1. SrPd3Hf4O12 in #204: DFT (r2SCAN) shear modulus 99.8 GPa, Young's modulus 260 GPa, Poisson ratio 0.30, density 9.02 g/cm³, hydrostatic bulk modulus 217 GPa, universal anisotropy index 0.16
2. La4Bi2PSe in #10: r²SCAN+rVV10 states at Fermi level with spin-orbit coupling 0.33 per eV per atom
3. Co3NiO8 in #166, sheet, 2-layer: hybrid DFT (HSE06) (remark: doubtful) calculated band gap 2.48 eV
4. TlTaF6 in #166: DFT (r2SCAN) lowest optical phonon at the zone centre (negative if imaginary) -45.17 cm⁻¹